Computed values

At the HSE06 level, ordered MgPb2S2.5Se0.5 in #25 shows a mean atomic volume of 24.2 Å^3/atom.
According to PET-OMat-S (machine-learned potential), TaCoAl5 in #123 has a mean atomic volume of 15.5 Å^3/atom.
According to r²SCAN+rVV10, a Mg2GeO4(110)/Cu3TaSe4(110) junction has a W_sep of 1.34 J/m² and a minimum interfacial distance of 2.05 Å.
At the r²SCAN level, a random alloy of Ga0.733Ru0.267As in F-43m shows a ΔH_f of -0.22 eV/atom.